DFT results

Y8Ir13Cu3 in R-3m by r2SCAN -> total spin moment 0.00 μB/formula unit
N2S4O2 in P-1 by r2SCAN+D4 -> total spin moment 0.00 μB/formula unit
Zr5Zn4 in P63/mcm by r2SCAN -> total spin moment 0.00 μB/formula unit
Tc3P in I-4 by r2SCAN -> total spin moment 0.00 μB/formula unit
AgZrTeO6 in C2/c by r2SCAN -> total spin moment 0.00 μB/formula unit
Cs2CuMnI3Cl3 in Fmm2 by PBEsol+SOC (remark: another spin order may be lower) -> total spin moment 4.01 μB/formula unit
Bi6RhO12 in R-3 by r2SCAN -> total spin moment 0.00 μB/formula unit
FePd4Ni4 in I4/mmm by AM05 (remark: another spin order may be lower) -> total spin moment 7.15 μB/formula unit
Sm3NS3 in Pnma by r2SCAN (remark: 4f moments left out) -> total spin moment 0.00 μB/formula unit
Mg2ZrCrC2N2 in P63/mmc by r2SCAN -> total spin moment 0.00 μB/formula unit
Co4InBi in P-6m2 by PBEsol (remark: another spin order may be lower) -> total spin moment 3.64 μB/formula unit
K4Mn3F11 in Pm by r2SCAN+U -> total spin moment 4.00 μB/formula unit
Tl2FeSnTe4 in I-42m by HSE06 -> total spin moment 0.00 μB/formula unit
CuMg30FeO32 in P4/mmm by r2SCAN+U -> total spin moment 5.00 μB/formula unit
Fe9Sn in I4/m by r2SCAN -> total spin moment 23.72 μB/formula unit
olivine LiFeAsO4 in Pnma by r2SCAN+U -> total spin moment 0.00 μB/formula unit
half-Heusler ScPdSb by r2SCAN -> total spin moment 0.00 μB/formula unit
Ba3TiO5 in R3c by r2SCAN -> total spin moment 0.00 μB/formula unit
ThTaN3 in R-3c by r2SCAN -> total spin moment 0.00 μB/formula unit
Y3CuO5 in Pbam by r2SCAN -> total spin moment 0.00 μB/formula unit
Bi2ScFeO6 in R3 by WC (remark: another spin order may be lower) -> total spin moment 5.0 μB/formula unit
CoRh2Al2 in I4/mmm by v2-sregTM (remark: another spin order may be lower) -> total spin moment 2.37 μB/formula unit
ReO2I2 in I4/mmm by PBE -> total spin moment 0.00 μB/formula unit
MgFeSn2O6 in P1 by r2SCAN+U -> total spin moment 0.00 μB/formula unit
WICl3 in C2/m by HSEsol -> total spin moment 0.00 μB/formula unit
MnCoP2 in Pmn21 by r2SCAN -> total spin moment 0.00 μB/formula unit
YCuZnP2 in P3m1 by PBE -> total spin moment 0.00 μB/formula unit
BaVNiP2 in I-4m2 by vdW-DF-cx -> total spin moment 0.86 μB/formula unit
LiFeSi2O6 in C2 by r2SCAN+U -> total spin moment 0.00 μB/formula unit
Lu2B4O8(C2O4) in P-1 by r2SCAN -> total spin moment 0.00 μB/formula unit
LiTi2O4 in Imm2 by r2SCAN -> total spin moment 0.00 μB/formula unit
VRu2Si in P42/mmc by PBEsol -> total spin moment 0.38 μB/formula unit